First-principles data

We ran DD-RSH-CAM with spin-orbit coupling on AsTeS2 (space group P1) and found that its calculated band gap is 2.83 eV. When TaNi2Pd intermetallic (space group I4/mmm) is calculated with r²SCAN, the electronic density of states at the Fermi level N(EF) is 0.35 per eV per atom.